First-principles data

[r2SCAN+U] MgMnGe2O6 in #15: energy above the convex hull = 0.0 meV per atom, ρ_calc = 4.68 g cm⁻³
[DFT-r2SCAN] Li2PbGeSe2S2 in C2: energy above the convex hull = 13 meV per atom, E_coh per atom = 3.50 eV atom⁻¹, ρ_calc = 4.70 g cm⁻³, heat of formation with spin-orbit effects included = -0.870 eV atom⁻¹
[r2SCAN+U+rVV10] YCrBr6 in C2: energy above the convex hull = 22 meV per atom, ρ_calc = 4.24 g cm⁻³
[r2SCAN+U] AmVSiO5 in #2: energy above the convex hull = 0.0 meV per atom, ρ_calc = 7.01 g cm⁻³, heat of formation with spin-orbit effects included = -3.077 eV atom⁻¹
[DFT-r2SCAN] NH4B3O5 in C2/c: energy above the convex hull = 0.0 meV per atom, E_coh per atom = 5.37 eV atom⁻¹, ρ_calc = 2.23 g cm⁻³
[DFT-r2SCAN] Ce2AsON in #156: energy above the convex hull = 0.0 meV per atom, E_coh per atom = 5.95 eV atom⁻¹, ρ_calc = 6.91 g cm⁻³
[r2SCAN+rVV10] Rb2ScPuS4 in #10: energy above the convex hull = 19 meV per atom, E_coh per atom = 4.70 eV atom⁻¹, ρ_calc = 4.66 g cm⁻³, heat of formation with spin-orbit effects included = -1.961 eV atom⁻¹
[r2SCAN+rVV10] Cs2SiP2 in Ibam: energy above the convex hull = 0.0 meV per atom, E_coh per atom = 3.34 eV atom⁻¹, ρ_calc = 3.65 g cm⁻³
[r2SCAN+rVV10] Rb2TaNiS4 in #70: energy above the convex hull = 27 meV per atom, E_coh per atom = 4.63 eV atom⁻¹, ρ_calc = 4.11 g cm⁻³, heat of formation with spin-orbit effects included = -1.229 eV atom⁻¹
[DFT-r2SCAN] NaMgBO3 in #15: energy above the convex hull = 0.0 meV per atom, E_coh per atom = 5.54 eV atom⁻¹, ρ_calc = 2.97 g cm⁻³
[DFT-r2SCAN] LiPrPtSn in #216 (remark: 4f levels left out): energy above the convex hull = 0.0 meV per atom, ρ_calc = 9.41 g cm⁻³, heat of formation with spin-orbit effects included = -0.899 eV atom⁻¹
[DFT-r2SCAN] YOsH5 in #63: energy above the convex hull = 0.0 meV per atom, E_coh per atom = 3.91 eV atom⁻¹, ρ_calc = 7.75 g cm⁻³, heat of formation with spin-orbit effects included = -0.488 eV atom⁻¹
[DFT-r2SCAN] NaTlP2O6 in C2/c: energy above the convex hull = 56 meV per atom, E_coh per atom = 4.84 eV atom⁻¹, ρ_calc = 4.29 g cm⁻³, heat of formation with spin-orbit effects included = -2.122 eV atom⁻¹
[r2SCAN+rVV10] C14H10FNO2 in P21: energy above the convex hull = 296 meV per atom, E_coh per atom = 5.26 eV atom⁻¹, ρ_calc = 1.56 g cm⁻³
[r2SCAN+U+rVV10] FeSnCl4 in P21/c: energy above the convex hull = 26 meV per atom, ρ_calc = 3.49 g cm⁻³, heat of formation with spin-orbit effects included = -1.148 eV atom⁻¹
[r2SCAN+U] TiMo(PO4)3 in R3c: energy above the convex hull = 19 meV per atom, ρ_calc = 3.09 g cm⁻³